Calculated properties

Crystal, Functional, Result
bct indium(001)/tetragonal magnesium fluoride (100), r2SCAN+rVV10, shortest interatomic distance across the interface 2.90 Å; dipole potential step across the interface 0.10 eV
Pnma SrCaSn(001) on P42/mnm GeO2(101), r2SCAN+rVV10, shortest interatomic distance across the interface 2.17 Å
hexagonal nickel antimonide (10-10)/orthorhombic NdRhO3(100), r2SCAN+rVV10, shortest interatomic distance across the interface 2.14 Å; dipole potential step across the interface 0.19 eV
cubic cadmium sulfide (110)/cuprite cuprous oxide (110), r2SCAN+rVV10, shortest interatomic distance across the interface 2.14 Å
cubic ScPt(110)/L-Mg2NF(101), r2SCAN+rVV10, shortest interatomic distance across the interface 1.95 Å; dipole potential step across the interface 1.26 eV
orthorhombic titanium monosilicide (210)/rhombohedral boron(01-12), r2SCAN+rVV10, shortest interatomic distance across the interface 2.14 Å; dipole potential step across the interface -0.19 eV
cubic Pd13Te3(100)/cubic strontium sulfide (100), r2SCAN+rVV10, shortest interatomic distance across the interface 2.31 Å; dipole potential step across the interface 1.56 eV
P-Ti3AlC(100)/tetragonal bismuth oxychloride (001), r2SCAN+rVV10, shortest interatomic distance across the interface 2.48 Å; dipole potential step across the interface -0.968 eV